Compound; Symmetry; Method; Remark; Result
Co3NiMn4; Im-3m; PET-OMat-S (machine-learned potential); -; "unit cell volume 189.6 Å³; number of atoms in the cell 16"
orthorhombic Mg5ZrTa3; Imm2, orthorhombic; HSEsol; -; "unit cell volume 363.1 Å³; number of atoms in the cell 18; volume per atom 20.17 Å³"
monoclinic Sn3Se4S; C2/m, monoclinic; r2SCAN+rVV10; -; "unit cell volume 1011 Å³; number of atoms in the cell 32"
cubic EuZrF6; Fm-3m, cubic; PBE; -; "unit cell volume 711.4 Å³; number of atoms in the cell 32"
Chevrel-phase ThMo6S8; -; r2SCAN; -; unit cell volume (hexagonal axes, 45 atoms) 826.2 Å³
hexagonal Hf2GaC; P63/mmc, hexagonal; r2SCAN; -; "unit cell volume 129.6 Å³; number of atoms in the cell 8"
RePt6Cu2; P-3m1; PBEsol; -; unit cell volume (Z = 1) 128.2 Å³
zinc-blende AlP; F-43m, cubic; LDA; -; unit cell volume (8 atoms) 160.3 Å³
cubic perovskite SrSnO3; -; PBE; -; "unit cell volume 69.53 Å³; number of atoms in the cell 5; volume per atom 13.91 Å³"
hexagonal VRu3; P63/mmc, hexagonal; r2SCAN; -; unit cell volume (8 atoms) 107.5 Å³
trigonal InGa5Al3Sb3As6; P31m, trigonal; PBEsol; -; "unit cell volume 453.9 Å³; number of atoms in the cell 18; volume per atom 25.21 Å³"
SbPO4; P21/m; PBE+D4; -; "unit cell volume 162.9 Å³; number of formula units Z 2"
tetragonal InAlP2; P-4m2, tetragonal; PBE; -; "unit cell volume 93.71 Å³; number of formula units Z 1"
orthorhombic Rb2AgNbSe4; Fddd, orthorhombic; r2SCAN+rVV10; -; "unit cell volume 2022 Å³; number of atoms in the cell 64; volume per atom 31.60 Å³"
AuInSn; P63mc; r2SCAN; -; "unit cell volume 145.8 Å³; number of atoms in the cell 6"
Nb3CN2; Amm2; PBE; -; "unit cell volume (Z = 2) 141.3 Å³; volume per atom 11.78 Å³"
tetragonal TaCdAg; P4/nmm, tetragonal; LDA; -; "unit cell volume 104.1 Å³; number of formula units Z 2"
Nd2ThN3; Immm; r2SCAN+rVV10; -; "unit cell volume 204.7 Å³; number of formula units Z 2"
tetragonal HfSiO4; I41md, tetragonal; MACE-MPA-0+D3(BJ) (machine-learned potential); -; "unit cell volume 243.1 Å³; number of atoms in the cell 24"
tetragonal Sc3Ru2Tl; P4/mmm, tetragonal; r2SCAN+SOC; -; "unit cell volume 110.4 Å³; number of atoms in the cell 6"
rhombohedral HfCr3C2N2; R-3m, rhombohedral; r2SCAN; "not the ground state; doubtful"; "unit cell volume (hexagonal axes) 237.2 Å³; number of formula units Z 3; volume per atom 9.883 Å³"
Cd3BiPAs2; P-6m2; PBEsol; -; unit cell volume (7 atoms) 208.2 Å³
tetragonal AlGa2P2As; I-4m2, tetragonal; PBEsol; -; "unit cell volume (12 atoms) 252.7 Å³; volume per atom 21.06 Å³"
CaVB4; P6/mmm; PBEsol; -; unit cell volume (Z = 1) 56.81 Å³
chalcopyrite CuGaS2; -; HSE06; -; unit cell volume (16 atoms) 303.2 Å³
Rb2S; Pnma; r2SCAN+rVV10; -; "unit cell volume 408.8 Å³; number of formula units Z 4"
cubic MgO2; Pa-3, cubic; MACE-MPA-0+D3(BJ) (machine-learned potential); -; unit cell volume (Z = 4) 115.4 Å³
tetragonal Sr2AgSi2O7; P-421m, tetragonal; r2SCAN; -; "unit cell volume 357.1 Å³; number of atoms in the cell 24"
monoclinic ZnHf2O5; Cc, monoclinic; r2SCAN; -; "unit cell volume 401.0 Å³; number of formula units Z 4"
cubic K3LiO2; Pn-3m, cubic; HSE06; -; unit cell volume (12 atoms) 233.0 Å³
rhombohedral Ca2Pt3Rh; R-3m, rhombohedral; optB86b-vdW; -; unit cell volume (hexagonal axes, Z = 3) 330.3 Å³
monoclinic SrCaAuAsO6; Cm, monoclinic; MACE-MPA-0 (machine-learned potential); -; "unit cell volume 267.5 Å³; number of formula units Z 2"